First-principles data

With rigid-ion Morse (force field), we obtain for normal spinel Mg2SnO4 a cell volume (56 atoms) of 649.5 Å³.
Calculations on Co4Ni2Pd3 [Immm] with r2SCAN meta-GGA yield a unit-cell volume of 220.9 Å³ and a number of atoms in the cell of 18.
Calculations on NiPdIn4 [P4/mmm] with r2SCAN+rVV10 yield a unit cell volume of 122.2 Å³ and a number of formula units Z of 1.
Calculations on ordered Sn0.5Si0.5 [I-4m2] with DFT-LDA yield a unit-cell volume of 84.13 Å³, a number of atoms in the cell of 4 and a volume per atom of 21.03 Å³.